Computed values

- Ti (Fm3̄m): LAK cell volume (4 atoms) 72.79 Å³
- antifluorite Na₂Te: r²SCAN conventional cell volume 385.7 Å³, number of atoms in the cell 12
- C5P4 (R3c): LDA (remark: doubtful: it relaxed to a cell whose proportions differ from the given one's by over 8%) volume of the conventional unit cell (hexagonal axes, Z = 6) 914.8 Å³
- cubic perovskite CsCdF3 (Pm-3m): HSE unit cell volume (5 atoms) 92.17 Å³, volume per atom 18.43 Å³
- LaAgSb₂ (P4/nmm): LAK conventional cell volume (Z = 2) 229.0 Å³
- SnGe₅Si (P1̄): r²SCAN conventional cell volume (14 atoms) 334.7 Å³
- TiIrRhCu (Pmmm): PET-OMAD-S (machine-learned potential) volume of the unit cell (Z = 1) 53.31 Å³
- LiCuSe (P-6m2): GGA-PBEsol cell volume (Z = 1) 52.39 Å³, volume per atom 17.46 Å³